* MgRh2Sn in P4/mmm: r2SCAN field gradient Vzz (Mg) -0.68 ×10²¹ V/m², field gradient's asymmetry (Mg) 0.00, quadrupole coupling size (Mg) 3.29 MHz, highest NQR line (Mg) 0.986 MHz, field gradient Vzz (Rh) 2.83 ×10²¹ V/m², field gradient's asymmetry (Rh) 0.54
* MoGaAl4 in Cmc21: r2SCAN field gradient Vzz (Mo) 7.11 ×10²¹ V/m², field gradient's asymmetry (Mo) 0.76, quadrupole coupling size (Mo) 3.78 MHz, highest NQR line (Mo) 1.04 MHz, field gradient Vzz (Ga) -2.97 ×10²¹ V/m², field gradient's asymmetry (Ga) 0.96